DFT results

With SevenNet-l3i5 (machine-learned potential), we obtain for MgScAu2 (Fm-3m) a volume of the unit cell (16 atoms) of 302.7 Å³.